Calculated properties

1. monoclinic O$_2$Zr, diffusion of interstitial Fe, q = 0, unpaired electrons: 2: r2SCAN migration barrier (within the (1 0 0) plane) 2.19 eV, upper bound on the migration barrier (in all three dimensions) 2.73 eV
2. RbKTl2O2 (Cm): HSE06 theoretical least direct gap 2.56 eV, theoretical band gap with spin-orbit coupling 1.90 eV, theoretical least direct gap with spin-orbit coupling 2.55 eV
3. C$_3$H$_8$Cl$_5$N$_2$NaO$_2$Os (P$\bar{1}$, #2): r²SCAN+rVV10 elastic constant (C11) 24.7 GPa, elastic constant (C12) 9.2 GPa, elastic constant (C13) 10.9 GPa, elastic constant (C22) 26.2 GPa, elastic constant (C23) 15.0 GPa, elastic constant (C33) 37.8 GPa
4. amorphous Si-Sr-Ge-O (cation ratio Si:Sr:Ge = 66:21:13): r²SCAN with HSE06's shift (remark: a learned potential made the glass) theoretical Tauc gap 5.951 eV, refractive index at 633 nm 1.579